Simulation summary

HgSbP (P3m1, #156) | HSE06+D3(BJ) | electronic density of states near the Fermi level (within about 0.4 eV) 0.079 states/eV per atom